First-principles data

1. F2 O7 Ta1 W2 (space group C2): r2SCAN meta-GGA total magnetic moment per formula unit 0.00 μB
2. Al17 Ni9 O34 (space group C2/m): r2SCAN+U (remark: the magnetic order is undecided) magnetic moment 1.00 μB per formula unit
3. C1 Mn7 N1 V1 (space group P4/mmm): r2SCAN meta-GGA (remark: doubtful; another spin order may be lower) total spin moment per formula unit 16.73 μB
4. Al1 Fe3 Si5 Ta3 (space group Immm): r2SCAN meta-GGA net magnetic moment 0.00 μB per formula unit
5. Au1 Eu1 Pd2 (space group P4/mmm): r2SCAN meta-GGA magnetic moment per formula unit 0.00 μB
6. Ba1 Cr2 Fe2 O8 (space group R-3): PBE+U magnetic moment 0.00 μB per formula unit
7. Fe6 Ge6 Nb1 (space group P6/mmm): r2SCAN meta-GGA total spin moment per formula unit 0.00 μB
8. Ag1 F6 Li1 Pb2 (space group P2<sub>1</sub>/c): r2SCAN meta-GGA magnetic moment 0.00 μB/formula unit